Compound  Symmetry  Case  Method  Remark  Result
Na2CaNpO4  P2/m  -  r2SCAN  -  conduction-band effective mass 3.80 m_0
Ni4CuZn3  R-3m  -  r2SCAN  -  wavelength of the reflectance dip 410 nm; reflectance at the dip minimum 36 %
elemental rhodium  P6_3/mmc  -2% biaxial strain in the (0001) plane  PBEsol  doubtful  mean magnitude of the group velocity on the Fermi surface 4.455 10⁵ m/s
Ba2Sr5Bi3P2  I4/mmm  -  r2SCAN+rVV10  -  interband ε2 at 0.5 eV 13; interband ε2 at 0.75 eV 5.5; interband ε2 at 1 eV 4.0; interband ε2 at 1.25 eV 1.8; interband ε2 at 1.5 eV 0.56; interband ε2 at 2 eV 3.4